Simulation summary

When trigonal Ba3 Fe1 Nb2 O9 (P-3m1, trigonal) is calculated with PBEsol, the electronic density of states near the Fermi level (within about 0.4 eV) is 0.182 states/eV per atom, the spin polarization near E_F is -98.76 % and the largest on-site spin moment is 3.587 Bohr magnetons.

We ran PBEsol on CaIrO3 (Cmcm) and found that its electronic density of states near the Fermi level (within about 0.4 eV) is 0.520 states/eV per atom.